Calculated properties

[r2SCAN+rVV10] (Ga2O3)0.342(SiO2)0.389(WO3)0.268 glass (remark: a learned potential made the glass): ρ = 4.28 g/cm³
[DFT (r2SCAN)] orthorhombic HfCo6Ga6 [Immm]: Hf 5d partial density of states at the Fermi level per eV per Hf atom = 0.32, Co 3d partial density of states at the Fermi level per eV per Co atom = 0.37, Ga 4s partial density of states at the Fermi level per eV per Ga atom = 0.011, Ga 4p partial density of states at the Fermi level per eV per Ga atom = 0.077
[DFT (r2SCAN)] tetragonal Ta3N4 [I-4m2]: net magnetic moment μ = 0.00 μ_B/atom
[PBEsol+DMFT at 600 K with a fixed double counting, paramagnetic] cubic Y8CoRhPd6Sb8 [F-43m], double counting: fixed, bands: pbesol, kelvin: 600: Eg (DMFT, paramagnetic) = 0.0 eV, ratio of the DMFT effective mass to the band mass = 1.70, Sommerfeld parameter γ per f.u. in dynamical mean-field theory (DMFT) = 53.9 mJ/(mol K²), max. long-lived local moment mz (DMFT, PM phase) = 0.94 Bohr magnetons, max. local √⟨m_z²⟩ (DMFT) = 1.49 Bohr magnetons
[r2SCAN+U] rhombohedral BaNiMo2O8 [R-3]: magnetic polarization J = 0.14 T
[DFT-PBEsol] trigonal BaLu2Se3 [P-3m1]: mass density = 8.049 g/cm³, mean nearest-neighbour (NN) spacing = 2.860 angstrom, unit-cell parameter a = 4.058 angstrom, c-axis lattice parameter = 10.47 angstrom, Lu-site bond length averaged over the 6 nearest neighbours = 2.803 angstrom
[r2SCAN+rVV10] triclinic C15H13N3O2 [P-1]: energy separation between the two highest valence bands = 0.09 eV
[DFT (r2SCAN)] tetragonal SmCoIn5 [P4/mmm]: C11 = 138 GPa, C12 = 42.7 GPa, C13 = 45.7 GPa, C33 = 138 GPa, C44 = 36.3 GPa, C66 = 47.2 GPa
[DFT (r2SCAN)] orthorhombic Si3Ge2C [Cmc21]: transverse elastic wave velocity in the polycrystal = 4.716 km/s, Debye temperature ΘD from the average sound velocity = 605.6 K
[r2SCAN with HSE06 band edges] ZnBe3Se4 [P-43m], Zn vacancy (remark: further charges may be stable): number of unpaired electrons per defect of charge +2 = 0.00, number of unpaired electrons per defect of charge 0 = 0.00, number of unpaired electrons per defect of charge -1 = 1, number of unpaired electrons per defect of charge -2 = 0.00
[r2SCAN shifted to the HSE06 gap+SOC] monoclinic Pb3Te2I2 [C2/m]: index of refraction at 30° to the a-axis for a wavelength of 589 nm = 4.18, refractive index nb at 589 nm = 4.66, refractive index (589 nm, 21° from c) = 4.51
[r2SCAN+rVV10] orthorhombic (NH4)2Cd3(SO4)3(OH)2·2H2O [Cmc21]: CBM effective mass = 0.56 m_e
[r2SCAN+rVV10] trigonal Cs2LiRhBr6 [P-3m1]: conduction-band effective mass parallel to the ab plane = 1.0 m_e, effective electron mass in the c direction = 20 m_e
[hybrid DFT (HSE06)] BaRh2As [R-3m]: Debye temperature ΘD from the average sound velocity = 210.8 K
[DFT (r2SCAN)] Ba3La2Ge4 [P21/c]: occupation n_5p per Ba atom = 5.9, mean energy of the filled barium 5p states measured from the valence band edge = -13.98 eV, occupation n_5d per La atom = 2.1, mean energy of the filled lanthanum 5d states measured from the valence band edge = -2.02 eV, occupation n_4f per La atom = 0.2, mean energy of the filled lanthanum 4f states measured from the valence band edge = -1.20 eV
[hybrid DFT (HSE06)] monoclinic Zr3Pd4P4 [Pm]: computed energy gap = 0.00 eV
[HSEsol] zinc telluride: static k value = 9.9; vs measured: static permittivity 10.4 (zincblende)
[DFT (r2SCAN)] orthorhombic Y2RhCu [Amm2]: Bader partial charge averaged over Y sites = 1.57 e, Bader partial charge averaged over Rh sites = -1.89 e, Bader partial charge averaged over Cu sites = -1.25 e
[r2SCAN+rVV10] Ba2La2Se5 [Cmce], (001) surface, ending in half a plane of Ba2Se over LaSe2, from the bulk band edges: surface electron affinity χ = 2.50 eV
[r2SCAN+rVV10] rhombohedral Rb2K2HgSb2 [R-3m]: specific heat capacity at constant volume cV (T = 298 K) = 0.248 J g⁻¹ K⁻¹
[DFT (r2SCAN)] orthorhombic CaIrIn4 [Pmma], (100) slab, top layer a half-occupied layer of In, then In and CaIrIn: out-of-plane displacement of outer indium atoms (positive away from the slab centre) = 0.17 angstrom
[DFT (r2SCAN)] tetragonal Hf2TaPd [P4/mmm]: imaginary dielectric function ε2 (interband only) at 0.5 eV = 54, imaginary dielectric function ε2 (interband only) at 0.75 eV = 57, imaginary dielectric function ε2 (interband only) at 1 eV = 41, imaginary dielectric function ε2 (interband only) at 1.25 eV = 35, imaginary dielectric function ε2 (interband only) at 1.5 eV = 36, imaginary dielectric function ε2 (interband only) at 2 eV = 19
[DFT (r2SCAN)] ScCuSi2 [Cmcm]: width of the hyperbolic region = 0.00 eV, average interband ε₂ between 800 and 2500 nm = 45
[DFT (LDA)] monoclinic Sc4AsSb2Bi [P2/m], (001)-plane biaxial strain: -1.2%: near-Fermi-level density of states (DOS, window half-width ≈ 0.2 eV) = 0.199 states/eV per atom
[PBE0] HfO2 [Pca21], La on Hf's site next to Y on Hf's site (remark: the host may rearrange around La_Hf–Y_Hf(+2); the host may rearrange around La_Hf–Y_Hf(+1)): ε(2+/+) − Ev = 0.80 eV
[r2SCAN+rVV10] monoclinic Y6Ge2Te3Se [C2/m]: Bader partial charge averaged over Y sites = 1.71 e, Bader partial charge averaged over Ge sites = -2.18 e, Bader partial charge averaged over Te sites = -1.44 e, Bader partial charge averaged over Se sites = -1.59 e
[DFT (r2SCAN)] orthorhombic Zr2P [Cmmm]: Zr 4d partial density of states at the Fermi level per eV per Zr atom = 0.87, P 3p partial density of states at the Fermi level per eV per P atom = 0.093
[PBEsol0] Mn3Al3SiGe2 [Amm2] (remark: doubtful: it includes the strain energy of another functional's geometry): relative energy E_rel (reference: Fmm2 ordering) = 0.161 meV per atom
[HSE06+SOC] rhombohedral BiMg2AlO6 [R3], n-type carriers: Seebeck coefficient (1e+18 cm⁻³ doping, 300 K) = -390 μV/K, Seebeck coefficient (1e+19 cm⁻³ doping, 300 K) = -201 μV/K, Seebeck coefficient (1e+20 cm⁻³ doping, 300 K) = -64 μV/K
[DFT (r2SCAN)] monoclinic La2Cr2Si2N [C2/m]: relative change in magnetic moment per unit volumetric strain, (dM/M)/(dV/V) = 1.07, bulk modulus = 95.1 GPa
[DFT (r2SCAN)] tetragonal YIn(PO4)2 [I-4m2] (remark: without LO-TO splitting): highest phonon wavenumber at q = 0 (without LO–TO splitting) = 1075 cm^-1
[r2SCAN+U] monoclinic Ca2CoTeO6 [P21/c], for T = 600 K: cubic anharmonic force as a percentage of the harmonic force at classical thermal displacements = 20, percentage contribution of four-phonon processes to the scattering of heat-carrying phonons = 15, coherence contribution to lattice thermal conductivity in percent = 24